Experimental results

- Ir2Lu (C15, Fd-3m, Z = 8): cell volume (experimental) 412.3 Å³, or 17.18 Å³ per atom